Computed values

PBEsol run on zirconium gold phosphide (Zr6AuP2) in No. 189 finished: unit-cell volume = 171.4 Å³, number of formula units Z = 1
PET-OMAD-S (machine-learned potential) run on silver niobium sulfide (Ag3NbS4) in No. 217 finished: unit-cell volume (Z = 2) = 291.5 Å³
PET-OMat-S (machine-learned potential) run on Zn3SSeTe in No. 44 finished: unit-cell volume = 291.7 Å³, number of atoms in the cell = 12
r2SCAN+rVV10 run on hafnium nickel sulfide (HfNi4S4) in No. 121 finished: unit-cell volume = 292.3 Å³, number of formula units Z = 2